First-principles data

Q: What does r²SCAN+U give for LiNi2AtO6 in R3?
A: The effective valence band density of states (300 K) is 1.3e+21 cm⁻³, the splitting between the top valence band and the next same-spin band is 0.00 eV and the energy distance to the opposite-spin VBM is 0.09 eV.